Within DFT-r2SCAN, a-Co0.44Fe0.2Si0.19B0.17 (remark: a learned potential made the glass) is found to have a density of 7.236 g/cm³, a mean coordination of 11.865, a mean bond length of 2.430 Å and a formation energy of -0.118 eV/atom.
Within derived from AMSET without the carriers' screening of phonons (r2SCAN's bands fitted to HSE06's, with spin-orbit coupling), and from the phonons' Boltzmann equation (r2SCAN), tetragonal CuGaSnTe4 (space group I-4) (temperature: 300) is found to have a peak figure of merit with electrons at 600 K for the lattice scaled from 300 K of 0.51.
orthorhombic Ba4AsCl5 (space group Immm) was studied in r2SCAN+rVV10 shifted to the HSE06 gap, where its refractive index at long wavelengths equals 1.95, its electronic permittivity equals 3.82, its refractive index at 589 nm equals 2.13, its birefringence at long wavelengths equals 0.049, its birefringence at 589 nm equals 0.197 and its onset of direct absorption at 1 per μm equals 2.25 eV.
Within an independent-particle absorption spectrum (r2SCAN, shifted to G0W0's gap), orthorhombic Si2BP (space group P2221) (remark: 0.53 eV above the gap) is found to have a photon energy at which absorption reaches 1 per μm of 1.20 eV.
orthorhombic Ti7In (space group Cmmm) (at 3 GPa) was studied in DFT (LDA), where its theoretical band gap equals 0.00 eV.
triclinic Li2Cu2Br5 (space group P-1) was studied in r2SCAN+rVV10, where its hole mass (at 5° from a) equals 1.5 m_e, its hole mass (at 13° from the normal to the ab plane) equals 4.3 m_e and its hole mass (at 13° from the normal to the ac plane) equals 32 m_e.
CsYGeCl6 (space group P312) was studied in r2SCAN+rVV10, where its elastic constant (C11) equals 27.1 GPa, its elastic constant (C12) equals 21.7 GPa, its elastic constant (C13) equals 12.4 GPa, its elastic constant (C33) equals 12.8 GPa, its elastic constant (C44) equals 7.4 GPa and its elastic constant (C15) equals 3.9 GPa.
Within r2SCAN+U, triclinic KCu2SnF8 (space group P-1) is found to have a resistivity times mean free path along worst axis of 688 ×10⁻¹⁶ Ω m² and a spin polarisation of current of -100 %.